First-principles data

Task: estimate the PBEsol result for TaMn<sub>3</sub>Pd<sub>12</sub> (P4/mmm, no. 123).
Answer: density of states N(E) averaged over approximately E<sub>F</sub> ± 0.4 eV 0.752 states/eV per atom, DOS spin polarization near E<sub>F</sub> 16.16 % and max. atomic spin moment m<sub>s</sub> 3.873 μ_B

Task: estimate the PET-OMAD-S (machine-learned potential) result for TaPd<sub>2</sub>Cu (I4/mmm, no. 139).
Answer: minimum optical phonon frequency ω<sub>min</sub> at the Γ point (imaginary modes negative) 134.4 1/cm

Task: estimate the r²SCAN result for NiZn (C2/m, no. 12).
Answer: size of the Zn NMR quadrupolar coupling C<sub>Q</sub> 9.51 MHz and highest NQR transition frequency for Zn 2.85 MHz

Q: What does r²SCAN give for Hf<sub>2</sub>PdPt<sub>3</sub> (Pmc2<sub>1</sub>, no. 26)?
A: The Drude plasma energy ħΩ_p is 2.01 eV, the root-mean-square Fermi velocity is 2.86 ×10⁵ m/s, the bulk resistivity × electron mean free path is 42.4 ×10⁻¹⁶ Ω m², the ω<sub>p</sub>,min is 1.92 eV, the maximum Drude plasma frequency is 2.12 eV and the ρλ product along the best axis is 39.0 ×10⁻¹⁶ Ω m².

Task: estimate the r2SCAN+rVV10 result for a film of TaC(100) on Lu<sub>2</sub>O<sub>3</sub>(100) (remark: this method failed a lab check: work of separation).
Answer: work of separation per unit area 1.28 J m-2

Task: estimate the r²SCAN result for eta-Nb<sub>4</sub>Ni<sub>2</sub>C.
Answer: bulk modulus 220 GPa

Q: What does r²SCAN give for Cr<sub>2</sub>Pd<sub>9</sub>Sb (P4/mmm, no. 123)?
A: The per-atom electron population of the occupied Sb(5p) states is 3.0 and the occupied Sb 5p band centre relative to E<sub>F</sub> is -4.98 eV.

Q: What does r²SCAN give for La2Zr2O5Se2 (I4/mmm) (remark: without LO-TO splitting)?
A: The highest Γ-point phonon frequency is 828 1/cm.